Simulation summary

Crystal & Symmetry & Functional & Result \\
\hline
monoclinic KAcSiS$_{4}$ & P2$_{1}$/m & r2SCAN+rVV10 & density-of-states mass of conduction electrons 1.6 m₀; conduction band effective density of states N$_{c}$ at 300 K 5.2e+19 cm⁻³; energy separation between the two lowest conduction bands 0.60 eV; hole effective mass m$_{h}$* 0.88 m₀; effective hole mass for density of states calculations 4.9 m₀; valence-band effective DOS at 300 K 2.8e+20 cm⁻³ \\
hexagonal Sr$_{3}$GaN$_{3}$ & P6$_{3}$/m & DFT-r2SCAN & lowest optical phonon frequency 104 cm^-1; Reststrahlen band width (Re ε < 0) within 770–1250 cm⁻¹ 0 cm^-1 \\